First-principles data

C10H3Br2Cl2IN2 (P1) was studied in r2SCAN+rVV10, where its unit-cell volume equals 654.4 Å³, its number of formula units Z equals 2 and its volume per atom equals 16.36 Å³.
Ag2CuSn (No. 31) was studied in PET-OMat-S (machine-learned potential), where its cell volume V equals 142.6 Å³ and its number of formula units Z equals 2.
Ba2Mg4Si3GeO14 (No. 6) was studied in GGA-PBEsol, where its unit cell volume equals 344.4 Å³ and its number of formula units Z equals 1.
Cu4Zr2Se3S3 (No. 8) was studied in HSE, where its unit cell volume equals 491.8 Å³ and its number of formula units Z equals 2.
RhSiTe (P-3m1) was studied in r2SCAN+rVV10, where its cell volume V (6 atoms) equals 123.2 Å³.
CaCoAuSi2 (No. 119) was studied in r²SCAN, where its volume of the conventional unit cell equals 169.5 Å³ and its number of formula units Z equals 2.
Within r²SCAN, Sc4HfN4 (No. 166) is found to have a cell volume (hexagonal axes) of 349.3 Å³ and a number of atoms in the cell of 27.
Within r²SCAN, Zr3Pd3GeSi2 (No. 44) is found to have a volume of the conventional unit cell of 339.8 Å³ and a number of formula units Z of 2.